DFT results

IrCuB (Fdd2)
functional: r2SCAN
unscreened Drude ħω_p: 2.52 eV
unscreened plasma energy (minimum over polarisation directions): 2.24 eV
lowest plasmon energy ħω_pl: 22.86 eV
solar absorptance of an opaque sample: 47 %
VLT (10 nm film): 25 %
width of the hyperbolic region: 0.00 eV

wurtz-stannite Ag2CdGeS4, (010) surface plane
functional: r2SCAN+rVV10
VBM depth below vacuum: 5.72 eV